Q: What does r2SCAN+U give for Bi₂CeO₄Te in P4/mmm?
A: The optical absorption per unit volume of a small spherical particle in water between 400 and 700 nm is 5.9 μm²/μm³ and the optical absorption per unit volume of a small spherical particle in water between 700 and 1350 nm is 2.4 μm²/μm³.

Q: What does DFT (r2SCAN) give for Pt₃Rh₄W₂ in C2/m?
A: The optical absorption per unit volume of a small spherical particle in water between 400 and 700 nm is 8.4 μm²/μm³ and the optical absorption per unit volume of a small spherical particle in water between 700 and 1350 nm is 2.7 μm²/μm³.

Task: estimate the DFT (r2SCAN) result for Pd₂RhMo in R3m.
Answer: optical absorption per unit volume of a small spherical particle in water between 400 and 700 nm 8.4 μm²/μm³ and optical absorption per unit volume of a small spherical particle in water between 700 and 1350 nm 2.3 μm²/μm³

Task: estimate the DFT (r2SCAN) result for IrRu₆V₅ in Immm.
Answer: optical absorption per unit volume of a small spherical particle in water between 400 and 700 nm 5.7 μm²/μm³ and optical absorption per unit volume of a small spherical particle in water between 700 and 1350 nm 2.3 μm²/μm³

Task: estimate the DFT (r2SCAN) result for RhCoSb₂ in P3̄m1.
Answer: optical absorption per unit volume of a small spherical particle in water between 400 and 700 nm 18 μm²/μm³ and optical absorption per unit volume of a small spherical particle in water between 700 and 1350 nm 6.5 μm²/μm³

Task: estimate the DFT (r2SCAN) result for Ag₅Ba₆Ge in Immm.
Answer: optical absorption per unit volume of a small spherical particle in water between 400 and 700 nm 23 μm²/μm³ and optical absorption per unit volume of a small spherical particle in water between 700 and 1350 nm 11 μm²/μm³

Task: estimate the DFT (r2SCAN) result for PtMgLa in Pnma.
Answer: optical absorption per unit volume of a small spherical particle in water between 400 and 700 nm 24 μm²/μm³ and optical absorption per unit volume of a small spherical particle in water between 700 and 1350 nm 5.7 μm²/μm³

Q: What does DFT (r2SCAN) give for Au₅Pd₆Ca in Immm?
A: The optical absorption per unit volume of a small spherical particle in water between 400 and 700 nm is 19 μm²/μm³ and the optical absorption per unit volume of a small spherical particle in water between 700 and 1350 nm is 5.8 μm²/μm³.

Task: estimate the r2SCAN+rVV10 result for Ag3BrCl3 in P21/m.
Answer: optical absorption per unit volume of a small spherical particle in water between 400 and 700 nm 4.7 μm²/μm³ and optical absorption per unit volume of a small spherical particle in water between 700 and 1350 nm 28 μm²/μm³

Q: What does DFT (r2SCAN) give for V6Mo5Si in Immm?
A: The optical absorption per unit volume of a small spherical particle in water between 400 and 700 nm is 9.4 μm²/μm³ and the optical absorption per unit volume of a small spherical particle in water between 700 and 1350 nm is 3.1 μm²/μm³.

Task: estimate the DFT (r2SCAN) result for NiAuGa4 in P4/mmm.
Answer: optical absorption per unit volume of a small spherical particle in water between 400 and 700 nm 14 μm²/μm³ and optical absorption per unit volume of a small spherical particle in water between 700 and 1350 nm 3.8 μm²/μm³

Task: estimate the DFT (r2SCAN) result for Sn₄InS₅ in I4/m.
Answer: optical absorption per unit volume of a small spherical particle in water between 400 and 700 nm 9.9 μm²/μm³ and optical absorption per unit volume of a small spherical particle in water between 700 and 1350 nm 3.6 μm²/μm³

Q: What does DFT (r2SCAN) give for Ga₃RhY in Pm3̄m?
A: The optical absorption per unit volume of a small spherical particle in water between 400 and 700 nm is 13 μm²/μm³ and the optical absorption per unit volume of a small spherical particle in water between 700 and 1350 nm is 5.7 μm²/μm³.

Task: estimate the DFT (r2SCAN) result for Ga₃Ru₂Y₃ in Cmcm.
Answer: optical absorption per unit volume of a small spherical particle in water between 400 and 700 nm 17 μm²/μm³ and optical absorption per unit volume of a small spherical particle in water between 700 and 1350 nm 4.8 μm²/μm³

Task: estimate the DFT (r2SCAN) result for MgNiBN in P4/nmm.
Answer: optical absorption per unit volume of a small spherical particle in water between 400 and 700 nm 18 μm²/μm³ and optical absorption per unit volume of a small spherical particle in water between 700 and 1350 nm 8.4 μm²/μm³

Q: What does DFT (r2SCAN) give for ordered YGa₁.₅Al₁.₅ in Pmmm?
A: The optical absorption per unit volume of a small spherical particle in water between 400 and 700 nm is 9.1 μm²/μm³ and the optical absorption per unit volume of a small spherical particle in water between 700 and 1350 nm is 4.7 μm²/μm³.